When electrons in ZnGeAsP (I212121) is calculated with HSE06 with spin–orbit coupling, the peak relaxation-time-normalized power factor at 300 K is 21 ×10¹⁰ W/(m K² s), the peak relaxation-time-normalized power factor at 600 K is 67 ×10¹⁰ W/(m K² s) and the peak relaxation-time-normalized power factor at 900 K is 120 ×10¹⁰ W/(m K² s).